Simulation summary

a-Co62B23Zr9Mo6 by r2SCAN (remark: a learned potential made the glass) → phonon entropy at room temperature 3.08 k_B per atom, ZPE 49.1 meV per atom
amorphous C46Si35B11H8 at 2.698 g/cm³ by r2SCAN+rVV10 (remark: a learned potential made the glass) → phonon entropy at room temperature 1.052 k_B per atom, ZPE 123 meV per atom